Q: What does r2SCAN give for CaCu4P2 [P4_2/mnm, tetragonal]?
A: The Re(ε) at 633 nm is 8.5 and the Im(ε) at 633 nm is 16.

Q: What does r2SCAN give for WMnCo [Imma]?
A: The Re(ε) at 633 nm is 2.3 and the Im(ε) at 633 nm is 30.

Q: What does r2SCAN give for FePt2Sc [P4/mmm, tetragonal]?
A: The Re(ε) at 633 nm is 6.0 and the Im(ε) at 633 nm is 22.

Q: What does r2SCAN give for BiNiSe [P2_13, cubic]?
A: The Re(ε) at 633 nm is 5.4 and the Im(ε) at 633 nm is 21.

Task: estimate the r2SCAN result for TiOsP [P-62m].
Answer: Re(ε) at 633 nm 8.9 and Im(ε) at 633 nm 24

Q: What does r2SCAN give for CoFe2Sn3 [Cmmm, orthorhombic]?
A: The Re(ε) at 633 nm is -5.1 and the Im(ε) at 633 nm is 13.

Q: What does r2SCAN give for ZrSi2-type hafnium disilicide?
A: The Re(ε) at 633 nm is 11 and the Im(ε) at 633 nm is 25.

Q: What does r2SCAN give for BaCu2In3 [P6/mmm, hexagonal]?
A: The Re(ε) at 633 nm is -12 and the Im(ε) at 633 nm is 16.

Task: estimate the r2SCAN+rVV10 result for AgHf4Te8 [F-43m, cubic].
Answer: Re(ε) at 633 nm 7.3 and Im(ε) at 633 nm 15

Task: estimate the r2SCAN result for Si6Tc7U4 [Im-3m, cubic].
Answer: Re(ε) at 633 nm 10 and Im(ε) at 633 nm 33

Q: What does r2SCAN give for Nb4RhTa3 [P4/mmm, tetragonal]?
A: The Re(ε) at 633 nm is -12 and the Im(ε) at 633 nm is 23.

Task: estimate the r2SCAN result for AuH4Pd5 [C2/m, monoclinic].
Answer: Re(ε) at 633 nm -6.3 and Im(ε) at 633 nm 17

Task: estimate the r2SCAN result for Nb12Pd3Ta [Pmmm, orthorhombic].
Answer: Re(ε) at 633 nm -9.9 and Im(ε) at 633 nm 35

Task: estimate the r2SCAN result for MoRuV [P4/nmm, tetragonal].
Answer: Re(ε) at 633 nm -6.1 and Im(ε) at 633 nm 43

Q: What does r2SCAN give for Nd3Ag4Sn4 [Immm]?
A: The Re(ε) at 633 nm is 6.8 and the Im(ε) at 633 nm is 18.

Task: estimate the r2SCAN result for Ag2GaMgSr [Imm2, orthorhombic].
Answer: Re(ε) at 633 nm -14 and Im(ε) at 633 nm 11

Q: What does r2SCAN give for CaYCu2Si2 [P-3m1]?
A: The Re(ε) at 633 nm is -9.2 and the Im(ε) at 633 nm is 13.

Task: estimate the r2SCAN result for Pd7Sn2Y [I4/mmm, tetragonal].
Answer: Re(ε) at 633 nm -0.18 and Im(ε) at 633 nm 27

Q: What does r2SCAN give for B3IrNb [Cmcm, orthorhombic]?
A: The Re(ε) at 633 nm is 3.3 and the Im(ε) at 633 nm is 22.

Q: What does r2SCAN give for GeHfOs [P-62m, hexagonal]?
A: The Re(ε) at 633 nm is 11 and the Im(ε) at 633 nm is 11.

Task: estimate the r2SCAN result for CuIn2Rh4Sc [P4/mmm, tetragonal].
Answer: Re(ε) at 633 nm 3.6 and Im(ε) at 633 nm 25

Task: estimate the r2SCAN result for CuGaIrMn [F-43m, cubic].
Answer: Re(ε) at 633 nm 3.1 and Im(ε) at 633 nm 25

Task: estimate the r2SCAN result for Ga2RuSc3 [P4/mmm, tetragonal].
Answer: Re(ε) at 633 nm 5.0 and Im(ε) at 633 nm 29